formula, space group, functional, result
AsS₂, P2₁, r2SCAN+rVV10, unit cell volume 544.8 Å³; number of atoms in the cell 24
LaNNi₂Si, Cmcm, DFT-PBEsol, unit cell volume (Z = 4) 274.8 Å³
AgNi2TeO6, P1, r2SCAN+U, unit cell volume (Z = 1) 113.1 Å³
Br₄Ga₆Hf₈N₈S₂Zn, P3̄, r2SCAN+rVV10, unit cell volume (58 atoms) 1011 Å³; volume per atom 17.43 Å³